Simulation summary

Formula	Symmetry	Theory	Remark	Result
Ca2RuH6	Fm-3m	PBEsol	-	unit cell volume 361.4 Å³; number of atoms in the cell 36
Ti3Pd2	I4/mmm	r2SCAN	-	unit cell volume (Z = 2) 157.9 Å³
BaCoWSnO6	F-43m	PBEsol	-	unit cell volume 504.4 Å³; number of formula units Z 4; volume per atom 12.61 Å³
Ag7Cd6	R-3m	r2SCAN+rVV10	-	unit cell volume (hexagonal axes, 39 atoms) 745.3 Å³
BaSr2O3	Immm	AM05	-	unit cell volume 221.3 Å³; number of formula units Z 2; volume per atom 18.44 Å³
V5Ga	Cmmm	r2SCAN	-	unit cell volume (12 atoms) 164.8 Å³
Mg2SiGe2	Cm	PET-OMat-S (machine-learned potential)	doubtful: it relaxed to a cell whose proportions differ from the given one's by over 8%	unit cell volume (20 atoms) 431.0 Å³
A15 trivanadium silicide	-	vdW-DF2	-	unit cell volume (Z = 2) 108.6 Å³
PtPd	Pmmn	r2SCAN	-	unit cell volume 60.45 Å³; number of formula units Z 2; volume per atom 15.11 Å³
V2WRu	P4/mmm	r2SCAN	-	unit cell volume 55.60 Å³; number of atoms in the cell 4
In2GaAl3Sb6	P-4m2	r2SCAN+SOC	-	unit cell volume (Z = 1) 373.7 Å³
LiYPtSi	F-43m	MACE-MPA-0 (machine-learned potential)	-	unit cell volume 269.5 Å³; number of atoms in the cell 16; volume per atom 16.84 Å³
LaIrAl	P-62m	r2SCAN+rVV10+SOC	-	unit cell volume (9 atoms) 186.2 Å³
In2SnGeTe4	P2/m	HSE06	-	unit cell volume 236.9 Å³; number of atoms in the cell 8
Cu3In2AlO6	C2/m	MACE-MPA-0+D3(BJ) (machine-learned potential)	-	unit cell volume 304.2 Å³; number of atoms in the cell 24
Mn2CoZn	F-43m	PBEsol	not the ground state	unit cell volume 190.0 Å³; number of formula units Z 4
Zr4PtZn	Cmmm	HSE06	-	unit cell volume 243.0 Å³; number of atoms in the cell 12
VS (vanadium(II) sulfide)	Cmcm	PET-OMat-S (machine-learned potential)	-	unit cell volume (8 atoms) 106.8 Å³
Y2CrSn8	P4/mmm	PBE	-	unit cell volume 279.7 Å³; number of formula units Z 1; volume per atom 25.43 Å³
Ge2C3	R-3m	rVV10	-	unit cell volume (hexagonal axes, Z = 6) 348.3 Å³; volume per atom 11.61 Å³
2H-CuGaO2	P63/mmc	PBE	-	unit cell volume 92.60 Å³; number of atoms in the cell 8
Hf3N4 (trihafnium tetranitride)	Pnma	HSE06	-	unit cell volume (28 atoms) 338.3 Å³
Sc2NiPt	Fm-3m	r2SCAN	-	unit cell volume (16 atoms) 267.5 Å³
TlCuTiN2	P-4m2	PBEsol	-	unit cell volume 80.36 Å³; number of formula units Z 1; volume per atom 16.07 Å³
Cs4Au2PAs	Amm2	PET-MAD-S 1.6 (machine-learned potential)	-	unit cell volume 578.6 Å³; number of formula units Z 2; volume per atom 36.16 Å³
anti-rutile dititanium nitride	-	GFN1-xTB (tight binding)	-	unit cell volume 73.87 Å³; number of formula units Z 2
Cs2SrPb2Se2S2	C2/m	PET-MAD-S 1.6+D3(BJ) (machine-learned potential)	-	unit cell volume 616.8 Å³; number of formula units Z 2
TiMo6	R-3m	HSE12s	-	unit cell volume (hexagonal axes) 321.8 Å³; number of formula units Z 3
Sc4Ir2Zn	C2/m	PET-OMat-S (machine-learned potential)	-	unit cell volume (Z = 2) 270.4 Å³; volume per atom 19.32 Å³
Co2TeO6	P42/mnm	r2SCAN+U	-	unit cell volume (18 atoms) 172.4 Å³
CaBeAsP	P21/m	r2SCAN	-	unit cell volume 296.0 Å³; number of atoms in the cell 16
Hf2ZrTiS8	I-42m	SevenNet-0 (machine-learned potential)	-	unit cell volume 482.8 Å³; number of formula units Z 2; volume per atom 20.12 Å³